According to HSE, vacancy-mediated hafnium diffusion on the gallium sublattice in GaP (gallium phosphide) (space group #216) (zinc-blende, doubly negative) has a ΔE_m for 3D migration of 2.19 eV and a highest solute-jump saddle-point energy E_sp of 0.44 eV. At the HSE level, AuV2 (space group #12) shows a frequency of the lowest Γ-point optical mode (negative values denote imaginary frequencies) of 95.34 cm^-1. According to PBEsol+DMFT, TiSe2 (titanium diselenide) (space group #166) (at p = 4 GPa) has a highest long-lived on-site d-electron moment in the paramagnetic (PM) phase of 0.032 μB, a max. d-shell μ_inst of 1.485 μB and a QP mass enhancement of 1.080. According to r²SCAN, La2W2O9 (space group P-1) has an elongation of the equilibrium morphology of 1.07, a flatness of the crystal's equilibrium form of 1.22, a relative area of the most exposed facet family in the Wulff construction of 19 %, a weighted surface energy of the Wulff shape of 0.68 J/m², an energy of formation for a particle 5 nanometres in size of -2.957 eV per atom and a sphericity Ψ of the equilibrium particle shape of 0.91. According to r²SCAN+U, CrF6Li3 (space group #14) has a formation energy per atom of -3.13 eV per atom. At the r²SCAN+rVV10 with HSE06 band edges level, a film of C(110) [Fd-3m] on BeSe(110) [F-43m] shows an electron barrier from the substrate into the film of 2.13 eV. At the linear response in PBEsol level, AuLaTl2 (space group #139) shows a λ_e-ph of 0.81. At the r²SCAN level, GaIr5Mg2Si2 (space group #127) shows an Ir 5d PDOS at E_F (states/eV/Ir atom) of 0.37, a Ga 4s PDOS at E_F (states/eV/Ga atom) of 0.032, a Ga 4p PDOS at E_F (states/eV/Ga atom) of 0.24 and a Si 3p PDOS at E_F (states/eV/Si atom) of 0.13. At the r²SCAN level, BaAg2Zn3 (space group P6/mmm) shows a Ba 5d PDOS at E_F (states/eV/Ba atom) of 1.16, an Ag 4d PDOS at E_F (states/eV/Ag atom) of 0.049 and a Zn 3d PDOS at E_F (states/eV/Zn atom) of 0.006. At the r²SCAN with HSE06 band edges level, magnesium at the gallium position (MgGa) in GaGeNSr2 (space group #11) (optimal growth conditions for forming the defect) (remark: further charges may be stable) shows a formation energy at the VBM for charge state -1 of 0.97 eV. According to GGA-PBEsol, a (1 1 1)-oriented Heusler AuCuZn2 surface has a specific surface energy of 1.26 J/m². According to r²SCAN, a (0 0 1)-oriented CoCrSi surface (space group #62) (terminated by Cr over Si) has a sphere-integrated magnetisation of the outermost chromium atoms of 3.38 μB and a sphere-integrated magnetisation of the outermost cobalt atoms of 1.09 μB. At the r²SCAN+U level, Na2LiUBr6 (space group P21/c) shows a total magnetic moment per atom of 0.30 μB/atom. At the r²SCAN level, HfPd8Sb2 (space group #71) shows a mean imaginary dielectric constant ε₂ due to interband transitions at wavelengths of 800 to 2500 nm of 38. According to r²SCAN, Ba2Ir4GaGe4 (space group Cmcm) has a N(E_F) including spin-orbit coupling of 0.36 per eV per atom. According to r²SCAN+rVV10, BaCeCuSe3 (space group Cmcm) has a mean Ba Bader volume of 27.1 Å^3, a mean Ce Bader volume of 20.5 Å^3, a mean Cu Bader volume of 15.2 Å^3 and a mean Se Bader volume of 33.2 Å^3.